cubic NbMo (space group Pm-3m, no. 221) was studied in G0W0@r²SCAN, where its hot-electron lifetime at 2 eV (G0W0) equals 16.1 fs, its single-shot GW inelastic MFP of excited electrons at 2 eV equals 10.1 nm, its single-shot GW inelastic MFP of excited electrons at 5 eV equals 1.3 nm, its hot-hole lifetime at 2 eV (G0W0) equals 5.8 fs and its inelastic mean free path (IMFP) of 2 eV holes from G₀W₀ equals 2.2 nm.